Calculated properties

InSc3Cd2O8 [R-3m] was studied in MACE-MPA-0+D3(BJ) (machine-learned potential), where its unit cell volume (hexagonal axes, Z = 3) equals 561.1 Å³ and its volume per atom equals 13.36 Å³. Within r2SCAN+D3(BJ), B4N3As [P-6m2] is found to have a cell volume (8 atoms) of 90.97 Å³ and a volume per atom of 11.37 Å³. RbMg6BF16 [P-1] was studied in DFT (r2SCAN), where its cell volume V equals 563.0 Å³ and its number of atoms in the cell equals 48. tetragonal Ta5Si3 was studied in rVV10, where its conventional cell volume (Z = 4) equals 519.0 Å³. BiInNbTe5 [P3] was studied in r2SCAN+rVV10, where its volume of the conventional unit cell equals 1084 Å³ and its number of atoms in the cell equals 32. Sn4Si3C [P3m1] was studied in GFN1-xTB (tight binding), where its conventional cell volume (8 atoms) equals 186.9 Å³. TlTeSe2 [P-1] was studied in HSE06+D3, where its volume of the unit cell (Z = 2) equals 227.2 Å³. NaAs [P4/mmm] was studied in DFT (PBEsol), where its volume of the unit cell equals 39.15 Å³ and its number of formula units Z equals 1. Within DFT (LDA), Zn2Au2SrMg [P-3m1] is found to have a cell volume V (Z = 1) of 119.3 Å³ and a volume per atom of 19.89 Å³. Hg2Ag3Zr3 [Pmm2] was studied in PET-MAD-S 1.6 (machine-learned potential), where its unit cell volume equals 161.5 Å³ and its number of atoms in the cell equals 8. Within DFT (PBE), Co7Mn [Pmm2] (remark: doubtful) is found to have a cell volume of 86.15 Å³ and a number of atoms in the cell of 8. SnGa2MgN4 [Pmm2] was studied in DFT (PBEsol), where its unit cell volume equals 96.64 Å³, its number of formula units Z equals 1 and its volume per atom equals 12.08 Å³. NbAlCl8 [C2/c] was studied in r2SCAN+rVV10, where its unit cell volume (40 atoms) equals 967.6 Å³. Within DFT (r2SCAN), MoRuP [P-62m] is found to have a unit cell volume of 121.7 Å³ and a number of formula units Z of 3. Within revPBE, CdP4 [P2_1/c] is found to have a volume of the unit cell of 216.7 Å³ and a number of formula units Z of 2. B3 AlP was studied in PET-OMat-S (machine-learned potential), where its unit cell volume (8 atoms) equals 167.1 Å³. Within DFT (r2SCAN), Hf3GeNbO6(AsO4)3 [Cm] is found to have a cell volume V (52 atoms) of 715.5 Å³. bunsenite (NiO) was studied in DFT (PBE), where its cell volume V (Z = 4) equals 73.68 Å³. L10 AuCu [P4/mmm] was studied in PET-OMAD-S (machine-learned potential), where its unit cell volume equals 28.37 Å³ and its number of atoms in the cell equals 2. Within SevenNet-l3i5 (machine-learned potential), CrCuO2 [R-3m] (remark: not the ground state) is found to have a unit cell volume (hexagonal axes) of 137.8 Å³ and a number of formula units Z of 3. In3AsSb2 [F222] was studied in DFT (r2SCAN), where its volume of the unit cell (Z = 4) equals 623.8 Å³. Within DFT (PBE), Ti2HfN3 [P-3m1] is found to have a volume of the conventional unit cell (Z = 1) of 62.10 Å³. Within DFT (PBEsol), Ti2TaAl3 [P2/m] is found to have a unit cell volume (Z = 1) of 95.70 Å³ and a volume per atom of 15.95 Å³. Sc2NiGa [P4/mmm] was studied in DFT (r2SCAN), where its cell volume V (Z = 1) equals 68.51 Å³. Ga2Au2Sr [Fddd] was studied in DFT (PBEsol), where its conventional cell volume (Z = 8) equals 886.6 Å³. NbTiSiGe [Pmm2] was studied in DFT (PBE), where its unit-cell volume equals 129.1 Å³ and its number of atoms in the cell equals 8. Pd33RhMn10I2 [Amm2] was studied in DFT (r2SCAN), where its unit-cell volume equals 1459 Å³ and its number of atoms in the cell equals 92. Within DFT (PBEsol), CuAgS [Cmcm] (remark: doubtful: it relaxed to a cell whose proportions differ from the given one's by over 8%) is found to have a unit-cell volume (Z = 4) of 203.2 Å³. Within MACE-MPA-0 (machine-learned potential), Ag8ScZr [P4/m] is found to have a unit cell volume (10 atoms) of 184.0 Å³ and a volume per atom of 18.40 Å³. Within PET-OMat-S (machine-learned potential), CoRh2W [Ama2] is found to have a unit cell volume of 216.7 Å³, a number of formula units Z of 4 and a volume per atom of 13.54 Å³. Within DFT (PBEsol), BaSO3 [P2_1/m] is found to have a unit-cell volume of 159.1 Å³, a number of formula units Z of 2 and a volume per atom of 15.91 Å³. SiGe5Sb8 [Pm] was studied in DFT (PBEsol), where its unit-cell volume equals 414.9 Å³ and its number of formula units Z equals 1.